r2SCAN run on LaNb2Ir2 in #139 finished: plasma frequency ωp = 4.61 eV, rms band velocity at the Fermi level = 5.40 ×10⁵ m/s, interconnect figure of merit ρλ = 12.7 ×10⁻¹⁶ Ω m², plasma frequency along the direction where it is lowest = 3.59 eV, maximum Drude plasma frequency = 5.04 eV, product of bulk resistivity and mean free path (ρ0λ) along the optimal axis = 10.7 ×10⁻¹⁶ Ω m²
r2SCAN run on Sr2N2F in #15 finished: electronic DOS at the Fermi energy = 0.11 per eV per atom
r2SCAN+rVV10 with HSE06 band edges run on Pna21 MgSiN2(100) on I-42d CuAlS2(101) finished: VBO (MgSiN2 − CuAlS2) = -1.05 eV, CBO (MgSiN2 − CuAlS2) = 1.41 eV
r2SCAN run on MgPd2ZnGa in #11 finished: minimum Zn–Ga interatomic distance = 2.54 Å, minimum Pd–Ga interatomic distance = 2.58 Å, minimum Mg–Pd interatomic distance = 2.62 Å